Computed values

With r2SCAN meta-GGA, we obtain for lithium vanadium osmium silicide (LiVOsSi) in #216 an average volume per atom of 12.5 A^3/atom.
With r2SCAN meta-GGA, we obtain for tungsten iridium silicide (WIr3Si4) in #8 an average volume per atom of 14.3 A^3/atom.
Calculations on Os(0001) in contact with ZrC(001) (rock salt type) with r²SCAN+rVV10 yield a W_sep of 3.34 J/m2, an interfacial work of adhesion (bounded above by 2γ of the metal) of 3.34 J/m2, an angle of contact of 94.7 degrees and an equilibrium interfacial distance d0 of 1.54 angstrom.
Calculations on Ga7N3Sb2As2 in #1 with DFT (PBEsol) yield an average volume per atom of 18.1 A^3/atom.